Calculated properties

Crystal  Space group  Case  Functional  Remark  Result
half-Heusler TiPtSn  -  -  DFT (PBEsol)  -  direction-averaged CLTE at room temperature 7.234 ppm/K; Grüneisen coefficient at a temperature of 300 K 1.649; constant-pressure heat capacity (Cp) at room temperature 71.10 J/(mol K); entropy at 298.15 K 99.12 J/(mol K)
Ca1 Mg8 Rh4  #139  -  r2SCAN meta-GGA  -  formation energy relative to the convex hull 52 meV per atom; E_coh 3.25 eV per atom; D(E_F) 0.37 per eV per atom; unenhanced Sommerfeld coefficient γ 11.2 mJ/(mol K²); calculated density 4.47 g/cm³
Mo1 S4 Zr1  #160  -  PBEsol+DMFT  -  γ 2.898 mJ/(mol K²)
LaPd3Sn2  C2/m  -  r2SCAN meta-GGA  -  formation energy relative to the convex hull 35 meV per atom; E_coh 4.57 eV per atom; D(E_F) 0.49 per eV per atom; unenhanced Sommerfeld coefficient γ 6.84 mJ/(mol K²); calculated density 9.06 g/cm³; E_form (SOC) -0.774 eV per atom
Nb5 Ru1  #65  -  r2SCAN meta-GGA  -  formation energy relative to the convex hull 4 meV per atom; E_coh 6.58 eV per atom; D(E_F) 0.73 per eV per atom; unenhanced Sommerfeld coefficient γ 10.26 mJ/(mol K²); calculated density 9.13 g/cm³
As2 Pt1 Y2  #186  -  r2SCAN meta-GGA  -  formation energy relative to the convex hull 32 meV per atom; E_coh 5.45 eV per atom; D(E_F) 0.14 per eV per atom; unenhanced Sommerfeld coefficient γ 1.70 mJ/(mol K²); calculated density 7.82 g/cm³; E_form (SOC) -1.511 eV per atom
Ge1 Pt8 Sr3  #160  -  r2SCAN meta-GGA  -  formation energy relative to the convex hull 88 meV per atom; E_coh 5.31 eV per atom; D(E_F) 0.56 per eV per atom; unenhanced Sommerfeld coefficient γ 15.8 mJ/(mol K²); calculated density 13.3 g/cm³; E_form (SOC) -0.716 eV per atom
MoFeGe  F-43m  -  r2SCAN meta-GGA  -  Cv (T = 50 K) 9.0 J/(mol K); Cv (T = 100 K) 33.9 J/(mol K); Cv (T = 200 K) 59.1 J/(mol K); Cv (T = 298 K) 66.9 J/(mol K); Cv (T = 600 K) 72.9 J/(mol K); Cv (T = 1000 K) 74.1 J/(mol K)
Fe2NiZnP  P4/mmm  -  PBEsol+DMFT  not the ground state  γ 108.30 mJ/(mol K²)
As1 N1 Sn1  #14  -  r²SCAN+rVV10  -  formation energy relative to the convex hull 105 meV per atom; E_coh 3.75 eV per atom; D(E_F) 0.16 per eV per atom; unenhanced Sommerfeld coefficient γ 1.17 mJ/(mol K²); calculated density 4.58 g/cm³; E_form (SOC) 0.030 eV per atom
TlMgF3  Pm-3m  -  r²SCAN, harmonic, at constant volume  -  C_V(298 K) from r2SCAN harmonic phonons 111.0 J/(mol K)
RhPtSn  P63/mmc  -  r2SCAN meta-GGA  -  formation energy relative to the convex hull 59 meV per atom; E_coh 5.17 eV per atom; D(E_F) 0.33 per eV per atom; unenhanced Sommerfeld coefficient γ 2.37 mJ/(mol K²); calculated density 14.14 g/cm³; E_form (SOC) -0.345 eV per atom
Al5 Nb1 W2  #123  -  PBEsol+DMFT  -  γ 13.328 mJ/(mol K²)
Ge2 Hf3  #127  -  r²SCAN, harmonic, at constant volume  -  C_V(298 K) from r2SCAN harmonic phonons 119.0 J/(mol K)
In1 O4 Sb1  #65  -  r2SCAN meta-GGA  -  Cv (T = 50 K) 15.6 J/(mol K); Cv (T = 100 K) 45.0 J/(mol K); Cv (T = 200 K) 87.0 J/(mol K); Cv (T = 298 K) 111.6 J/(mol K); Cv (T = 600 K) 137.4 J/(mol K); Cv (T = 1000 K) 145.2 J/(mol K)
Ag6 Ca12 Sr1  #204  -  r2SCAN meta-GGA  -  formation energy relative to the convex hull 67 meV per atom; E_coh 2.47 eV per atom; D(E_F) 0.63 per eV per atom; unenhanced Sommerfeld coefficient γ 28.5 mJ/(mol K²); calculated density 3.12 g/cm³
RbNbO3  Cc  -  r²SCAN, harmonic, at constant volume  -  C_V(298 K) from r2SCAN harmonic phonons 100.0 J/(mol K)
Ca1 Ir2 Ta2  #139  -  r2SCAN meta-GGA  -  formation energy relative to the convex hull 0.0 meV per atom; E_coh 7.05 eV per atom; D(E_F) 0.54 per eV per atom; unenhanced Sommerfeld coefficient γ 6.40 mJ/(mol K²); calculated density 12.7 g/cm³; E_form (SOC) -0.616 eV per atom
Ba1 Bi1 Sn2  #63  -  r²SCAN+rVV10  -  formation energy relative to the convex hull 113 meV per atom; E_coh 3.39 eV per atom; D(E_F) 0.57 per eV per atom; unenhanced Sommerfeld coefficient γ 5.40 mJ/(mol K²); calculated density 7.41 g/cm³; E_form (SOC) -0.474 eV per atom
ordered Cd0.5Zn0.5S  #8  -  r2SCAN meta-GGA  -  S_vib at 50 K 9.6 J/(mol K); S_vib at 100 K 24.0 J/(mol K); S_vib at 200 K 48.6 J/(mol K); S_vib at 298 K 66.0 J/(mol K); S_vib at 600 K 99.2 J/(mol K); S_vib at 1000 K 124.4 J/(mol K)
As2 Hf1 Y1  #166  -  r2SCAN meta-GGA  -  formation energy relative to the convex hull 19 meV per atom; E_coh 5.52 eV per atom; D(E_F) 0.38 per eV per atom; unenhanced Sommerfeld coefficient γ 3.60 mJ/(mol K²); calculated density 7.92 g/cm³; E_form (SOC) -1.463 eV per atom
S5 Sn4  #87  -  r²SCAN+rVV10  -  formation energy relative to the convex hull 105 meV per atom; E_coh 3.67 eV per atom; D(E_F) 0.37 per eV per atom; unenhanced Sommerfeld coefficient γ 7.83 mJ/(mol K²); calculated density 4.87 g/cm³; E_form (SOC) -0.407 eV per atom
Co5 Ir1 Ni1  #107  -  PBEsol+DMFT  -  γ 80.15 mJ/(mol K²)
BaSrCa2Se4  P2/m  -  r²SCAN+rVV10  -  Cv (T = 50 K) 77.6 J/(mol K); Cv (T = 100 K) 148.8 J/(mol K); Cv (T = 200 K) 184.8 J/(mol K); Cv (T = 298 K) 192.8 J/(mol K); Cv (T = 600 K) 197.6 J/(mol K); Cv (T = 1000 K) 199.2 J/(mol K)
Al3 N4 Ti1  #221  -  r2SCAN meta-GGA  -  direction-averaged CLTE at room temperature 7.012 ppm/K; Grüneisen coefficient at a temperature of 300 K 1.795; constant-pressure heat capacity (Cp) at room temperature 136.80 J/(mol K); entropy at 298.15 K 93.20 J/(mol K)
Cu1 Ga2 Pt6  #136  -  r2SCAN meta-GGA  -  formation energy relative to the convex hull 59 meV per atom; E_coh 5.25 eV per atom; D(E_F) 0.61 per eV per atom; unenhanced Sommerfeld coefficient γ 12.96 mJ/(mol K²); calculated density 17.38 g/cm³; E_form (SOC) -0.370 eV per atom
Mo2 Ta2 W3  #166  -  PBEsol+DMFT  -  γ 6.776 mJ/(mol K²)
Dy2 Ga3 Rh1  #8  -  a learned potential, quasi-harmonic to first order, at constant pressure, without any electrons' part, on a structure that the potential relaxed and DFT didn't  -  MLIP-predicted specific heat at constant pressure at room temperature 147.0 J/(mol K)
As1 Ni5 Tl1  #123  fixed Ni5AlAs cell  PBEsol+DMFT  -  γ 3.899 mJ/(mol K²)
Ni3AgSb2Bi  Cm  -1.5% uniaxial strain along [001]  PBEsol+DMFT  -  γ 8.449 mJ/(mol K²)
Ni1 Pd3 Si8  #221  -  r2SCAN meta-GGA  -  direction-averaged CLTE at room temperature 10.57 ppm/K; Grüneisen coefficient at a temperature of 300 K 1.822; constant-pressure heat capacity (Cp) at room temperature 274.4 J/(mol K); entropy at 298.15 K 320.0 J/(mol K)
ordered Mg0.5Hg0.5S  #122  -  r2SCAN meta-GGA  -  Cv (T = 50 K) 15.2 J/(mol K); Cv (T = 100 K) 27.4 J/(mol K); Cv (T = 200 K) 40.8 J/(mol K); Cv (T = 298 K) 45.4 J/(mol K); Cv (T = 600 K) 48.6 J/(mol K); Cv (T = 1000 K) 49.4 J/(mol K)